Calculated properties

When AlB2-type BaGa2 (P6/mmm) is calculated with DFT (r2SCAN), the isochoric heat capacity (50 K) is 38.4 J/(mol K), the isochoric heat capacity (100 K) is 60.3 J/(mol K), the isochoric heat capacity (200 K) is 70.5 J/(mol K), the isochoric heat capacity (298 K) is 72.9 J/(mol K), the isochoric heat capacity (600 K) is 74.4 J/(mol K) and the isochoric heat capacity (1000 K) is 74.7 J/(mol K).
When Ba2Sr(BO3)2 (C2/m) is calculated with DFT (r2SCAN), the isochoric heat capacity (50 K) is 51 J/(mol K), the isochoric heat capacity (100 K) is 110 J/(mol K), the isochoric heat capacity (200 K) is 165 J/(mol K), the isochoric heat capacity (298 K) is 195 J/(mol K), the isochoric heat capacity (600 K) is 241 J/(mol K) and the isochoric heat capacity (1000 K) is 261 J/(mol K).
We ran r2SCAN+rVV10 on Sb2TeSe2 (R3m) and found that its isochoric heat capacity (50 K) is 66.5 J/(mol K), its isochoric heat capacity (100 K) is 103.0 J/(mol K), its isochoric heat capacity (200 K) is 118.5 J/(mol K), its isochoric heat capacity (298 K) is 122.0 J/(mol K), its isochoric heat capacity (600 K) is 124.0 J/(mol K) and its isochoric heat capacity (1000 K) is 124.5 J/(mol K).
When MgCr2O6 (Amm2) is calculated with r2SCAN+U, the isochoric heat capacity (50 K) is 25.2 J/(mol K), the isochoric heat capacity (100 K) is 59.4 J/(mol K), the isochoric heat capacity (200 K) is 118.8 J/(mol K), the isochoric heat capacity (298 K) is 155.7 J/(mol K), the isochoric heat capacity (600 K) is 200.7 J/(mol K) and the isochoric heat capacity (1000 K) is 215.1 J/(mol K).
When Zn2V3O8 (C2/m) is calculated with r2SCAN+U, the isochoric heat capacity (50 K) is 31 J/(mol K), the isochoric heat capacity (100 K) is 91 J/(mol K), the isochoric heat capacity (200 K) is 190 J/(mol K), the isochoric heat capacity (298 K) is 244 J/(mol K), the isochoric heat capacity (600 K) is 299 J/(mol K) and the isochoric heat capacity (1000 K) is 315 J/(mol K).
When Ba3YRhO6 (R-3c) is calculated with DFT (r2SCAN), the isochoric heat capacity (50 K) is 51 J/(mol K), the isochoric heat capacity (100 K) is 117 J/(mol K), the isochoric heat capacity (200 K) is 197 J/(mol K), the isochoric heat capacity (298 K) is 232 J/(mol K), the isochoric heat capacity (600 K) is 263 J/(mol K) and the isochoric heat capacity (1000 K) is 270 J/(mol K).
When InZrF5 (P2_1/c) is calculated with DFT (r2SCAN), the isochoric heat capacity (50 K) is 44.8 J/(mol K), the isochoric heat capacity (100 K) is 83.3 J/(mol K), the isochoric heat capacity (200 K) is 130.9 J/(mol K), the isochoric heat capacity (298 K) is 151.2 J/(mol K), the isochoric heat capacity (600 K) is 168.0 J/(mol K) and the isochoric heat capacity (1000 K) is 172.2 J/(mol K).
When FePdPt2O6 (Cmmm) is calculated with r2SCAN+U, the isochoric heat capacity (50 K) is 24 J/(mol K), the isochoric heat capacity (100 K) is 70 J/(mol K), the isochoric heat capacity (200 K) is 139 J/(mol K), the isochoric heat capacity (298 K) is 181 J/(mol K), the isochoric heat capacity (600 K) is 228 J/(mol K) and the isochoric heat capacity (1000 K) is 241 J/(mol K).
We ran DFT (r2SCAN) on K3(CO3)F (R-3c) and found that its isochoric heat capacity (50 K) is 48.0 J/(mol K), its isochoric heat capacity (100 K) is 101.6 J/(mol K), its isochoric heat capacity (200 K) is 137.6 J/(mol K), its isochoric heat capacity (298 K) is 153.6 J/(mol K), its isochoric heat capacity (600 K) is 179.2 J/(mol K) and its isochoric heat capacity (1000 K) is 190.4 J/(mol K).
When Sr2CuF6 (Cmce) is calculated with DFT (r2SCAN), the isochoric heat capacity (50 K) is 43.2 J/(mol K), the isochoric heat capacity (100 K) is 107.1 J/(mol K), the isochoric heat capacity (200 K) is 173.7 J/(mol K), the isochoric heat capacity (298 K) is 198.0 J/(mol K), the isochoric heat capacity (600 K) is 216.9 J/(mol K) and the isochoric heat capacity (1000 K) is 221.4 J/(mol K).
When filled skutterudite BaRu4Sb12 is calculated with DFT (r2SCAN), the isochoric heat capacity (50 K) is 153 J/(mol K), the isochoric heat capacity (100 K) is 306 J/(mol K), the isochoric heat capacity (200 K) is 388 J/(mol K), the isochoric heat capacity (298 K) is 406 J/(mol K), the isochoric heat capacity (600 K) is 420 J/(mol K) and the isochoric heat capacity (1000 K) is 423 J/(mol K).
We ran DFT (r2SCAN) on GeV4Se4S4 (F-43m) and found that its isochoric heat capacity (50 K) is 64 J/(mol K), its isochoric heat capacity (100 K) is 168 J/(mol K), its isochoric heat capacity (200 K) is 263 J/(mol K), its isochoric heat capacity (298 K) is 292 J/(mol K), its isochoric heat capacity (600 K) is 316 J/(mol K) and its isochoric heat capacity (1000 K) is 321 J/(mol K).